DFT results

Crystal	Space group	Method	Result
LuAuSn	No. 186	optB88-vdW	unit cell volume 139.6 Å³; number of atoms in the cell 6; volume per atom 23.27 Å³
Y2InGa2Sb5	No. 107	r²SCAN	volume of the conventional unit cell 552.4 Å³; number of atoms in the cell 20
3R-MoTe2	-	r2SCAN+D4	volume of the conventional unit cell (hexagonal axes) 234.3 Å³; number of atoms in the cell 9
FePdBr4	No. 82	r2SCAN+U+rVV10	unit-cell volume 337.1 Å³; number of atoms in the cell 12